TaNbWMo (F-43m) by mBEEF => volume of the unit cell 260.1 Å³, number of formula units Z 4
Hg₃IrO₆ (C2/c, #15) by r2SCAN => unit-cell volume (40 atoms) 575.2 Å³